Calculated properties

* NiAlGe (space group F4̄3m), +0.8% uniaxial strain along [110]: rev-vdW-DF2 lowest zone-center optical phonon frequency (negative if imaginary) 190.7 1/cm
* LiCdP (space group P6₃mc): PBEsol lowest zone-center optical phonon frequency (negative if imaginary) 67.05 1/cm
* Mg₂Pb₃ (space group R3̄m): HSE06 lowest zone-center optical phonon frequency (negative if imaginary) 19.82 1/cm
* KCdSbCl6 (space group P312), -2% biaxial strain in the (0001) plane: optPBE-vdW lowest zone-center optical phonon frequency (negative if imaginary) 26.01 1/cm
* La2Al2O2Se3S (space group Pmc21), on the lattice of La2Ga2O2Se3S: r2SCAN lowest zone-center optical phonon frequency (negative if imaginary) 57.03 1/cm
* HfPSe (space group Immm): r2SCAN lowest zone-center optical phonon frequency (negative if imaginary) 89.25 1/cm
* Y₂ZrN₃ (space group P3̄m1), at 8 GPa: PET-OMAD-S (machine-learned potential) lowest zone-center optical phonon frequency (negative if imaginary) 149.2 1/cm
* TaGeNi₁₂Ga₂ (space group I4/mmm): MACE-MPA-0 (machine-learned potential) lowest zone-center optical phonon frequency (negative if imaginary) 100.4 1/cm
* Mg₄PdTl (space group I422): r2SCAN lowest zone-center optical phonon frequency (negative if imaginary) 70.41 1/cm
* Ba₄CuAgSc₂O₈ (space group I4/mmm): MACE-MPA-0 (machine-learned potential) lowest zone-center optical phonon frequency (negative if imaginary) -193.2 1/cm
* InGa2AlAs4 (space group C2/m): r2SCAN lowest zone-center optical phonon frequency (negative if imaginary) 46.03 1/cm
* Ba₂LaNbO₆ (space group I4/m), -0.8% uniaxial strain along [100]: PBEsol lowest zone-center optical phonon frequency (negative if imaginary) -54.72 1/cm
* Sr₂RuN₂ (space group I4/mmm): LDA lowest zone-center optical phonon frequency (negative if imaginary) 113.4 1/cm
* LaIrH6 (space group R-3m), +1.2% biaxial strain in the (11-20) plane: PBEsol lowest zone-center optical phonon frequency (negative if imaginary) 67.69 1/cm, orientationally averaged electronic relative permittivity ε_r,∞ 7.273, long-wavelength index of refraction (isotropic average) 2.697
* SrAl2C2 (space group P-3m1), +0.5% biaxial strain in the (0001) plane: r2SCAN lowest zone-center optical phonon frequency (negative if imaginary) 145.0 1/cm, κ_l,avg (300 K) 20.24 W/(m K), phonon thermal conductivity κ_ph in the plane normal to c at 300 K 23.35 W/(m K), c-axis lattice thermal conductivity at 300 K 14.03 W/(m K), isotopically pure lattice thermal conductivity κ_pure at 300 K, averaged over x, y and z 20.43 W/(m K)
* InGa3P3Sb (space group R3m), +1% biaxial strain in the (0001) plane, other dimensions held: r2SCAN lowest zone-center optical phonon frequency (negative if imaginary) 46.14 1/cm
* ordered Ba₁.₅Sr₀.₅Ag₂Se₃ (space group Cm): PET-OMAD-S (machine-learned potential) lowest zone-center optical phonon frequency (negative if imaginary) 38.25 1/cm
* ZnGaAlS₂O₂ (space group C2), +2% biaxial strain in the (001) plane: PBEsol lowest zone-center optical phonon frequency (negative if imaginary) 102.8 1/cm
* CaSe₃ (space group Pc): PBEsol lowest zone-center optical phonon frequency (negative if imaginary) 44.61 1/cm
* vanadium(V) oxide arsenate (space group P4/nmm), on the lattice of VPO5: rVV10 lowest zone-center optical phonon frequency (negative if imaginary) -149.2 1/cm
* GeTiO₄ (space group Cc), -2% biaxial strain in the (100) plane: SevenNet-0 (machine-learned potential) lowest zone-center optical phonon frequency (negative if imaginary) 23.27 1/cm
* HfSnPtSe₆ (space group R3), +2.4% biaxial strain in the (0001) plane, other dimensions held: rVV10 lowest zone-center optical phonon frequency (negative if imaginary) 14.94 1/cm
* CaMg₃Se₄ (space group Cm), at 1 GPa: PBEsol lowest zone-center optical phonon frequency (negative if imaginary) 63.26 1/cm, orientationally averaged electronic relative permittivity ε_r,∞ 5.195, long-wavelength index of refraction (isotropic average) 2.279
* tetragonal yttrium dicarbide (space group I4/mmm), +1% biaxial strain in the (001) plane: HSE06 lowest zone-center optical phonon frequency (negative if imaginary) 314.6 1/cm
* In₂GaBAs₄ (space group Pmm2): PET-OMAD-S (machine-learned potential) lowest zone-center optical phonon frequency (negative if imaginary) 53.44 1/cm, κ_l,avg (300 K) 11.80 W/(m K), isotopically pure lattice thermal conductivity κ_pure at 300 K, averaged over x, y and z 11.89 W/(m K)
* Ga2At3 (space group I41/amd), -1.5% biaxial strain in the (110) plane: LDA lowest zone-center optical phonon frequency (negative if imaginary) -35.42 1/cm
* ZrV₃C₄ (space group Pmm2): HSE06 lowest zone-center optical phonon frequency (negative if imaginary) 129.3 1/cm
* Si2SnGe (space group Cc), +2% uniaxial strain along [001], other dimensions held: GFN1-xTB (tight binding) lowest zone-center optical phonon frequency (negative if imaginary) 50.17 1/cm
* ordered Hf₀.₅Zr₀.₅PtGa₂ (space group Amm2): PBEsol lowest zone-center optical phonon frequency (negative if imaginary) 77.10 1/cm
* In4Sb3P (space group Cm), +2% uniaxial strain along [001], other dimensions held: SevenNet-l3i5 (machine-learned potential) lowest zone-center optical phonon frequency (negative if imaginary) 33.83 1/cm
* Ni₂CuPb (space group Fm3̄m): HSE06 lowest zone-center optical phonon frequency (negative if imaginary) 142.3 1/cm
* CoAu₅ (space group Cmmm): PBEsol (remark: not the ground state) lowest zone-center optical phonon frequency (negative if imaginary) 68.76 1/cm